DFT results

Crystal & Functional & Remark & Result \\
\hline
V(110) deposited on LiF(001) & r²SCAN+rVV10 with HSE06 band edges & - & electron barrier height 4.95 eV \\
SrSn(010)/SiO$_2$(101) (I$\bar{4}$2d) contact & r²SCAN+rVV10 with HSE06 band edges & this method failed a lab check: a barrier's change between two metals on one substrate & electron barrier height 2.01 eV; hole barrier height 5.81 eV \\
RuO$_2$(100)/CdO(100) contact & r²SCAN+rVV10 with HSE06 band edges & this method failed a lab check: a barrier's change between two metals on one substrate & electron barrier height -0.27 eV; hole barrier height 1.15 eV \\
HfTe$_5$(010)/trigonal La$_2$O$_3$(01$\bar{1}$1) contact & r²SCAN+rVV10 with HSE06 band edges & this method failed a lab check: a barrier's change between two metals on one substrate & electron barrier height 3.63 eV; hole barrier height 1.65 eV \\
SrPd$_2$(100)/YCuO$_2$(10$\bar{1}$0) contact & r²SCAN+rVV10 with HSE06 band edges & this method failed a lab check: a barrier's change between two metals on one substrate & electron barrier height 1.94 eV; hole barrier height 1.99 eV \\
K–AlSb(110) interface & r²SCAN with HSE06 band edges & this method failed a lab check: a barrier's change between two contacts on one III–V crystal; this method failed a lab check: a barrier's change between two nitrides or other such compounds on Si or Ge & electron barrier height 0.71 eV; hole barrier height 0.86 eV \\
Ga(010) on TiO2(101) (rutile structure) & r²SCAN+rVV10 with HSE06 band edges & - & electron barrier height 0.45 eV \\
PtTe$_2$ contact to 1L MoS$_2$ & r²SCAN+rVV10 with HSE06 band edges & this method failed a lab check: a barrier's change between two contacts, against spectra & electron barrier height 0.346 eV; hole barrier height 1.731 eV \\
SrPd$_5$(0001)/NaLuS$_2$(10$\bar{1}$4) contact & r²SCAN+rVV10 with HSE06 band edges & this method failed a lab check: a barrier's change between two metals on one substrate & electron barrier height 1.31 eV; hole barrier height 1.93 eV \\
Ca(111) deposited on LaScO$_3$(100) & r²SCAN+rVV10 with HSE06 band edges & - & electron barrier height 1.25 eV \\
LaOs2 on ZnO(000-1) & r²SCAN with HSE06 band edges & this method failed its lab check & electron barrier height -0.31 eV; hole barrier height 2.81 eV \\
Pm-3m HoRh(110) on Fm-3m RbCl(110), fit 3 & r²SCAN+rVV10 with HSE06 band edges & this method failed a lab check: a barrier's change between two metals on one substrate; 4f levels left out & electron barrier height 1.42 eV; hole barrier height 4.88 eV \\
FeRh(100)/SrS(100) contact & r²SCAN+rVV10 with HSE06 band edges & this method failed a lab check: a barrier's change between two metals on one substrate & electron barrier height 0.746 eV; hole barrier height 2.67 eV \\
interface between amorphous Sc$_{0.8}$Nd$_{0.2}$O$_{1.29}$N$_{0.14}$ and 4H-SiC & r²SCAN with hybrid band edges & a learned potential made the glass; this method failed a lab check: barrier for electrons; 4f levels left out & conduction band step from 4H-SiC to Sc$_{0.8}$Nd$_{0.2}$O$_{1.29}$N$_{0.14}$ 0.462 eV \\
Pb(111)/SnF$_3$(111) contact & r²SCAN+rVV10 with HSE06 band edges & this method failed a lab check: a barrier's change between two metals on one substrate & electron barrier height 1.04 eV; hole barrier height 2.93 eV \\
interface between amorphous La$_{0.6}$Hf$_{0.4}$O$_{1.7}$ and InAlAs$_2$ & r²SCAN with hybrid band edges & a learned potential made the glass; this method failed its lab check & conduction band step from InAlAs$_2$ to La$_{0.6}$Hf$_{0.4}$O$_{1.7}$ 2.003 eV; valence band step from La$_{0.6}$Hf$_{0.4}$O$_{1.7}$ to InAlAs$_2$ 2.304 eV \\